Calculated properties

Task: estimate the DFT-PBEsol result for MgScGaS4 in Imma.
Answer: unit cell volume (28 atoms) 554.6 Å³ and volume per atom 19.81 Å³

Q: What does TM give for ScYO2 in R-3m?
A: The unit cell volume (hexagonal axes, 12 atoms) is 188.2 Å³.

Q: What does SevenNet-l3i5 (machine-learned potential) give for Sn3PbSe2Te2 in I4/mmm?
A: The unit-cell volume (Z = 2) is 494.1 Å³.

Task: estimate the r²SCAN+rVV10 result for KTlMoO4 in C2/m.
Answer: unit-cell volume 509.3 Å³ and number of atoms in the cell 28

Task: estimate the r²SCAN50 result for ordered Cd0.2Hg0.8S0.4Se0.6 in R3m.
Answer: volume of the conventional unit cell (hexagonal axes, 30 atoms) 809.9 Å³

Task: estimate the WC result for Ca8BiSbTe4Br2 in C222.
Answer: unit-cell volume 989.3 Å³ and number of atoms in the cell 32

Q: What does DFT-r2SCAN give for Y4MgPt in F-43m?
A: The volume of the conventional unit cell (96 atoms) is 2667 Å³ and the volume per atom is 27.78 Å³.

Task: estimate the DFT-r2SCAN result for technetium(IV) oxide in P42/mnm.
Answer: unit cell volume 66.42 Å³ and number of formula units Z 2

Task: estimate the DFT-PBEsol result for LiLu2Pd3 in P4/mmm.
Answer: unit cell volume (6 atoms) 104.8 Å³

Task: estimate the PET-OMAD-S (machine-learned potential) result for MgLuNO in P4/mmm.
Answer: cell volume V (4 atoms) 46.30 Å³ and volume per atom 11.57 Å³

Q: What does DFT-r2SCAN give for Li2Cu5S5 in C2?
A: The volume of the conventional unit cell (Z = 2) is 376.6 Å³.

Task: estimate the DFT-PBEsol result for CaSc2Pt3 in P4/mmm.
Answer: volume of the conventional unit cell (6 atoms) 110.4 Å³

Q: What does PBE+U give for Tl4NiF7 in F-43m?
A: The unit cell volume (48 atoms) is 1128 Å³.

Task: estimate the DFT-r2SCAN result for CeMn3Rh3As4 in P-6m2.
Answer: conventional cell volume 180.2 Å³, number of formula units Z 1 and volume per atom 16.38 Å³

Task: estimate the DFT-r2SCAN result for LaAg2In2 in I4/mmm.
Answer: volume of the unit cell 247.5 Å³ and number of formula units Z 2

Task: estimate the DFT-r2SCAN result for Ba2N2F in C2/c.
Answer: unit cell volume (Z = 4) 396.8 Å³

Q: What does DFT-r2SCAN give for Sr2CdBi2 in Cmc21?
A: The unit cell volume (Z = 4) is 715.1 Å³ and the volume per atom is 35.75 Å³.

Q: What does DFT-PBEsol give for MgCdCaO3 in C2/m?
A: The cell volume is 337.6 Å³, the number of atoms in the cell is 24 and the volume per atom is 14.07 Å³.

Q: What does DFT-r2SCAN give for LaRuGe in P4/nmm?
A: The cell volume is 133.2 Å³, the number of atoms in the cell is 6 and the volume per atom is 22.20 Å³.

Q: What does EAM (force field) give for Ti3Cu2Al in Pmmn (remark: doubtful: it relaxed to a cell whose proportions differ from the given one's by over 8%)?
A: The unit cell volume is 187.5 Å³ and the number of atoms in the cell is 12.

Q: What does r²SCAN+rVV10 give for tantalum disulphide in P-62c?
A: The unit cell volume (Z = 14) is 854.7 Å³ and the volume per atom is 20.35 Å³.

Task: estimate the r²SCAN+rVV10 result for Tl3PaS4 in I-43m.
Answer: cell volume V 450.6 Å³ and number of atoms in the cell 16

Q: What does DFT-PBE give for ZrAg2Zn in Fm-3m?
A: The unit-cell volume is 289.1 Å³, the number of atoms in the cell is 16 and the volume per atom is 18.07 Å³.

Q: What does MACE-MPA-0 (machine-learned potential) give for Mo2TaVC4 in R-3m?
A: The unit cell volume (hexagonal axes, Z = 3) is 247.9 Å³ and the volume per atom is 10.33 Å³.

Q: What does PET-OMAD-S (machine-learned potential) give for Mo2Al3 in I4/mmm?
A: The unit cell volume is 151.5 Å³, the number of atoms in the cell is 10 and the volume per atom is 15.15 Å³.

Q: What does r²SCAN+rVV10 give for Al2TeO6 in P-31m?
A: The volume of the conventional unit cell is 82.89 Å³ and the number of atoms in the cell is 9.

Task: estimate the DFT-PBEsol result for KNaPH in P3m1.
Answer: volume of the conventional unit cell (4 atoms) 89.26 Å³

Q: What does MACE-MPA-0 (machine-learned potential) give for K2PbSnCl6 in P4/mmm?
A: The volume of the conventional unit cell (Z = 1) is 358.3 Å³.

Q: What does DFT-PBEsol give for hcp yttrium in P63/mmc?
A: The unit-cell volume (2 atoms) is 62.50 Å³.

Q: What does DFT-r2SCAN give for LaNiIrGa2 in I-4m2?
A: The conventional cell volume is 182.4 Å³ and the number of formula units Z is 2.

Task: estimate the RPBE result for tantalum(V) oxide in I4/mmm.
Answer: unit cell volume 271.0 Å³ and number of atoms in the cell 14

Task: estimate the RPBE result for lead ferrotantalate in P4/mmm.
Answer: unit cell volume 134.0 Å³ and number of atoms in the cell 10